| Crystal | Symmetry | System | Theory | Remark | Result |
|---|---|---|---|---|---|
| cubic CsPN2 | Fd-3m | - | PET-MAD-S 1.6 (machine-learned potential) | without LO-TO splitting | top zone-centre optical mode 1173 cm^-1 |
| Cu5Al3 | Cmmm | - | r2SCAN | - | avg. Bader charge (Cu) -0.95 e; avg. Bader charge (Al) 1.58 e |
| Nb0.75Ta1.25O5 | C2/c | random mixed crystal | HSE06 | - | calculated E_gap with SO coupling 4.36 eV; calculated direct band gap 4.57 eV; calculated bandgap bowing coefficient b 0.76 eV |
| orthorhombic Ti5VIr6 | Immm | - | r2SCAN | - | calculated E_gap with SO coupling 0.00 eV |
| monoclinic Y6NiSe5 | C2/m | - | r2SCAN | - | elastic constant C44 52.3 GPa; elastic constant C55 54.5 GPa; elastic constant C66 45.1 GPa; elastic constant C15 -13.4 GPa; elastic constant C25 13.3 GPa; elastic constant C35 -1.1 GPa |
| orthorhombic CaBiGaO4 | Cmcm | - | r2SCAN | - | Ga 4p orbital occupancy per atom 0.8; Ga 4p-band center vs. VBM (occupied states) -3.84 eV; O 2p orbital occupancy per atom 5.1; O 2p-band center vs. VBM (occupied states) -2.72 eV |
| La3NiInS7 | P63 | (20-21) surface | r2SCAN | may be polar | E_surf 0.66 J/m^2 |
| trigonal HfPbSe3Te | P3m1 | biaxial ε∥ = +1.6%, (0001) plane | rVV10 | without LO-TO splitting | top zone-centre optical mode 175 cm^-1 |
| rhombohedral TlBS2 | R-3m | at T = 300 K | r2SCAN | - | frequency at which the normalised accumulated lattice thermal conductivity reaches 50% 66 cm^-1; frequency at which the normalised accumulated lattice thermal conductivity reaches 90% 304 cm^-1 |
| CdSnS2 | P4/mmm | - | HSEsol | without LO-TO splitting | top zone-centre optical mode 194 cm^-1 |
| monoclinic TlHPO3 | P2_1/c | - | r2SCAN | - | mean force-constant self-term for Tl 29 N/m; mean force-constant self-term for H 182 N/m; mean force-constant self-term for P 897 N/m; mean force-constant self-term for O 347 N/m |
| orthorhombic Ca4Al3Si | Pmm2 | - | r2SCAN | - | ΔEf -0.35 eV/atom |
| Fm-3m Ac(110) on I4/m Ba2CaWO6(112), fit 3 | - | - | r²SCAN+rVV10 | this method failed a lab check: work of separation | work of interfacial separation 1.83 J/m^2 |
| orthorhombic Ba4Pt3Cu | Pmm2 | - | r2SCAN | - | EFG Vzz (Cu) -5.23 ×10²¹ V/m²; EFG asymmetry (Cu) 0.95; Cu quadrupolar coupling constant CQ (absolute value) 27.8 MHz; highest Cu NQR frequency 15.9 MHz |
| orthorhombic CsNiInF6 | Imma | - | r²SCAN+U shifted to the HSE06 gap | - | na(589 nm) 1.51; b-axis refractive index at 589 nm 1.49; refractive index for 589 nm light polarised parallel to the c-axis 1.50 |
| RuSc0.767Al0.233 | Pm-3m | random mixed crystal | r2SCAN | - | ΔEf -0.58 eV/atom |
| Ca2AgGa7 | P-4m2 | - | r2SCAN | - | ΔEf -0.41 eV/atom |
| tetragonal NbRhAl5 | P4/mmm | - | r2SCAN | - | density 4.889 g/cc; average nearest-neighbor distance 2.577 angstrom; lattice parameter a 4.130 angstrom; length of lattice vector c 6.585 angstrom; ⟨d⟩ from the Nb site to its 12 NNs 2.852 angstrom |
| V6PtGa | Pm-3 | - | r2SCAN | - | DOS at EF with SOC 0.91 per eV per atom |
| h-boron nitride | - | Ge dopant on a B site | r²SCAN+rVV10 with HSE06 band edges | The perfect crystal gains by a distortion that a defect or a carrier set off in another calculation, so it is probably unstable at 0 K, and these numbers are for the undistorted form | PL FWHM (300 K, electron capture, initial charge +1) 0.69 eV |
| tetragonal CaCuAsF | P4/nmm | uniaxial strain ∥ [100]: -0.5% | r2SCAN | - | length of lattice vector c 9.103 angstrom; density 5.028 g/cc; average nearest-neighbor distance 2.380 angstrom; shortest Ca–neighbor distance in the first coordination shell 2.313 angstrom; maximum distance from Ca to its first-shell neighbors 2.320 angstrom; strain averaged over the two transverse directions 0.185 % |
| tetragonal caesium azide | - | - | r2SCAN | - | calculated direct band gap 4.65 eV |
| monoclinic C38H32As2 | C2 | - | r²SCAN+rVV10 | - | effective mass of holes in the b direction 14 mₑ; effective hole mass along a direction tilted 15° from the normal to the b–c plane 28 mₑ |
| monoclinic Cs2EuF5 | C2/m | - | r²SCAN shifted to the HSE06 gap | - | absorption threshold for vertical transitions at α = 1 μm⁻¹ 5.13 eV; calculated absorption onset relative to the band gap 0.00 eV; absorption threshold for vertical transitions at α = 10 μm⁻¹ 7.87 eV; absorption coefficient at 589 nm from direct transitions 0.00 per μm; η_max of an ideal 0.5 μm thick solar cell (direct transitions only) 0.0 % |
| rhombohedral SnGe6Se3Te4 | R3m | biaxial ε∥ = -0.75%, (0001) plane | rev-vdW-DF2 | - | elastic strain energy 0.875 meV atom⁻¹; half-trace of the in-plane stress tensor (compression negative) -0.669 GPa |
| tetragonal Nb4FeSi | P4/mcc | - | r2SCAN | - | Nb 4d orbital occupancy per atom 4.3; Nb 4d-band center vs. EF (occupied states) -2.04 eV; Fe 3d orbital occupancy per atom 6.7; Fe 3d-band center vs. EF (occupied states) -2.48 eV; Si 3p orbital occupancy per atom 2.9; Si 3p-band center vs. EF (occupied states) -3.77 eV |
| tetragonal HfZr2AgN | P4/mmm | - | r2SCAN | - | Hf 5d PDOS at EF (states/eV/Hf atom) 0.63; Zr 4d PDOS at EF (states/eV/Zr atom) 0.70; Ag 4d PDOS at EF (states/eV/Ag atom) 0.10; N 2p PDOS at EF (states/eV/N atom) 0.045 |
| rhombohedral MgZnSe2 | R3m | Al dopant on a Zn site | HSE06 | - | charge-state transition level (+/0) referenced to the VBM 2.73 eV; charge-state transition level (+/0) under the CBM 0.04 eV |
| orthorhombic Sn3Si2 | Imma | - | SevenNet-0 (machine-learned potential) | - | atomic volume 29.3 Å³ per atom |
| monoclinic KCrP4O12 | C2/m | - | r²SCAN+U | - | EFG Vzz (K) 1.13 ×10²¹ V/m²; EFG asymmetry (K) 0.89; K quadrupolar coupling constant CQ (absolute value) 1.65 MHz; highest K NQR frequency 0.927 MHz; EFG Vzz (Cr) -1.63 ×10²¹ V/m²; EFG asymmetry (Cr) 0.88 |
| monoclinic Sc4GeTe2S | P2/m | - | r2SCAN | - | EFG Vzz (Ge) 0.73 ×10²¹ V/m²; EFG asymmetry (Ge) 0.09; Ge quadrupolar coupling constant CQ (absolute value) 3.45 MHz; highest Ge NQR frequency 0.575 MHz; EFG Vzz (S) 0.81 ×10²¹ V/m²; EFG asymmetry (S) 0.47 |
| cubic MgNbFe4 | F-43m | - | r2SCAN | metallic, and in good metals electrons carry most of the heat | K/μ 1.63; longitudinal elastic wave velocity (vl) 6.12 km s⁻¹; sound velocity vT (shear mode) 3.55 km s⁻¹; average elastic wave velocity vm 3.94 km s⁻¹; Debye temp. 493 K; κL,min 1.3 W/m·K |